First-principles data

r2SCAN predicts that V_W (q = 0) in ζ-Fe2N-type W₂C (W-rich) has a formation energy before relaxation of 2.13 eV and a change in total magnetic moment of 0.0 μ_B.